Simulation summary

Mg4IrSn in P-1
functional: DFT-r2SCAN
E_hull: 92 meV/atom
cohesive energy: 3.12 eV/atom
DOS(E_F): 0.34 per eV per atom
bare linear specific-heat coefficient γ_b: 4.80 mJ/(mol K²)
calculated density: 5.14 g/cm3
DFT+SOC formation energy: -0.251 eV/atom

Ba1 Mn4 P4 Y1 in P4/mmm, 6 GPa
functional: PBEsol+DMFT
linear specific heat coefficient γ: 82.55 mJ/(mol K²)

Fe1 La4 Mg1 in F-43m
functional: DFT-r2SCAN
E_hull: 89 meV/atom
cohesive energy: 3.64 eV/atom
DOS(E_F): 1.10 per eV per atom
bare linear specific-heat coefficient γ_b: 15.54 mJ/(mol K²)
calculated density: 5.69 g/cm3

LaMg4Ag5 in P4/mmm
functional: DFT-r2SCAN
E_hull: 42 meV/atom
cohesive energy: 2.71 eV/atom
DOS(E_F): 0.45 per eV per atom
bare linear specific-heat coefficient γ_b: 10.6 mJ/(mol K²)
calculated density: 6.54 g/cm3